We ran r²SCAN+U on LaNiIrO6 (P312, No. 149) (remark: elastically unstable) and found that its 11 component of the elastic stiffness tensor in Voigt notation is 206 GPa, its 12 component of the elastic stiffness tensor in Voigt notation is 135 GPa, its 13 component of the elastic stiffness tensor in Voigt notation is 101 GPa, its 33 component of the elastic stiffness tensor in Voigt notation is 177 GPa, its 44 component of the elastic stiffness tensor in Voigt notation is 48.0 GPa and its 15 component of the elastic stiffness tensor in Voigt notation is -31.0 GPa. When Cu2MgSiSe4 (Pmn21) is calculated with r2SCAN meta-GGA, the 11 component of the elastic stiffness tensor in Voigt notation is 102 GPa, the 12 component of the elastic stiffness tensor in Voigt notation is 51.5 GPa, the 13 component of the elastic stiffness tensor in Voigt notation is 42.7 GPa, the 22 component of the elastic stiffness tensor in Voigt notation is 97.5 GPa, the 23 component of the elastic stiffness tensor in Voigt notation is 41.0 GPa and the 33 component of the elastic stiffness tensor in Voigt notation is 120 GPa. We ran r2SCAN meta-GGA on CaBi2O6 (P42/mnm, No. 136) and found that its 11 component of the elastic stiffness tensor in Voigt notation is 150 GPa, its 12 component of the elastic stiffness tensor in Voigt notation is 110 GPa, its 13 component of the elastic stiffness tensor in Voigt notation is 90.9 GPa, its 33 component of the elastic stiffness tensor in Voigt notation is 274 GPa, its 44 component of the elastic stiffness tensor in Voigt notation is 53.0 GPa and its 66 component of the elastic stiffness tensor in Voigt notation is 147 GPa. As measured, LaNi5 (P6/mmm) has a C11 of 190 GPa (hexagonal), a C12 of 96.9 GPa (hexagonal), a C13 of 84.8 GPa (hexagonal), a C33 of 230 GPa (hexagonal) and a C44 of 59.9 GPa (hexagonal). We ran r2SCAN meta-GGA on CaCu5-type LaNi5 (P6/mmm) and found that its 11 component of the elastic stiffness tensor in Voigt notation is 215 GPa, its 12 component of the elastic stiffness tensor in Voigt notation is 114 GPa, its 13 component of the elastic stiffness tensor in Voigt notation is 96.4 GPa, its 33 component of the elastic stiffness tensor in Voigt notation is 280 GPa and its 44 component of the elastic stiffness tensor in Voigt notation is 66.1 GPa. When KAuI4 (P21/c, No. 14) is calculated with r²SCAN+rVV10, the 11 component of the elastic stiffness tensor in Voigt notation is 18.8 GPa, the 12 component of the elastic stiffness tensor in Voigt notation is 12.2 GPa, the 13 component of the elastic stiffness tensor in Voigt notation is 9.5 GPa, the 22 component of the elastic stiffness tensor in Voigt notation is 24.1 GPa, the 23 component of the elastic stiffness tensor in Voigt notation is 11.2 GPa and the 33 component of the elastic stiffness tensor in Voigt notation is 28.7 GPa. When BaIr2Al2 (P4/nmm) is calculated with r2SCAN meta-GGA, the 11 component of the elastic stiffness tensor in Voigt notation is 164 GPa, the 12 component of the elastic stiffness tensor in Voigt notation is 62.4 GPa, the 13 component of the elastic stiffness tensor in Voigt notation is 78.0 GPa, the 33 component of the elastic stiffness tensor in Voigt notation is 125 GPa, the 44 component of the elastic stiffness tensor in Voigt notation is 41.0 GPa and the 66 component of the elastic stiffness tensor in Voigt notation is 41.8 GPa. We ran r2SCAN meta-GGA on Sc2Zn3Al (P63/mmc) and found that its 11 component of the elastic stiffness tensor in Voigt notation is 178 GPa, its 12 component of the elastic stiffness tensor in Voigt notation is 54.3 GPa, its 13 component of the elastic stiffness tensor in Voigt notation is 46.2 GPa, its 33 component of the elastic stiffness tensor in Voigt notation is 182 GPa and its 44 component of the elastic stiffness tensor in Voigt notation is 65.4 GPa. We ran r2SCAN meta-GGA on ZrCo2Cu (P4/mmm, No. 123) and found that its 11 component of the elastic stiffness tensor in Voigt notation is 266 GPa, its 12 component of the elastic stiffness tensor in Voigt notation is 116 GPa, its 13 component of the elastic stiffness tensor in Voigt notation is 132 GPa, its 33 component of the elastic stiffness tensor in Voigt notation is 233 GPa, its 44 component of the elastic stiffness tensor in Voigt notation is 110 GPa and its 66 component of the elastic stiffness tensor in Voigt notation is 111 GPa.